Calculated properties

hexagonal IrYSi (P6_3/mmc) by PBE -> unit cell volume (Z = 2) 118.9 Å³
rhombohedral H4SnNCl3 (R3) by sX-LDA -> cell volume (hexagonal axes, 27 atoms) 490.1 Å³
rhombohedral Mn2Ti6BC4 (R-3m) by PBE -> unit-cell volume (hexagonal axes) 473.1 Å³, number of atoms in the cell 39, volume per atom 12.13 Å³
ScCuSn (P63mc) by PBE -> volume of the conventional unit cell 116.5 Å³, number of formula units Z 2
cubic SrI2 (Fm-3m) by PBEsol -> cell volume (Z = 4) 494.5 Å³
rhombohedral AlScYLaO6 (R3) by SevenNet-l3i5+D3(BJ) (machine-learned potential) -> volume of the unit cell (hexagonal axes, 30 atoms) 373.4 Å³
cubic AlCoRhZr (F-43m) by PBEsol (remark: not the ground state) -> cell volume (16 atoms) 232.4 Å³
fluorite-type SrCl2 by PBEsol -> cell volume (Z = 4) 331.0 Å³
trigonal Nb2CN (P-3m1) by PET-MAD-S 1.6 (machine-learned potential) -> volume of the conventional unit cell 43.98 Å³, number of atoms in the cell 4
monoclinic Sn4Sr2Te5S (C2/m) by LDA -> volume of the unit cell (24 atoms) 739.7 Å³, volume per atom 30.82 Å³
monoclinic Cu6Ni5 (C2/m) by PBEsol -> cell volume V (Z = 2) 237.9 Å³
orthorhombic Co5PtFeMn (Pmmm) by MACE-MPA-0 (machine-learned potential) -> volume of the unit cell 96.80 Å³, number of atoms in the cell 8